DFT results

crystal	symmetry	system	functional	lowest optical phonon at the zone centre (negative if imaginary) [cm⁻¹]
Ta4CN3	No. 25	-	MACE-MPA-0 (machine-learned potential)	111.4
MoPt2-type VPt2	Immm	-1% biaxial strain in the (001) plane	r2SCAN	110.9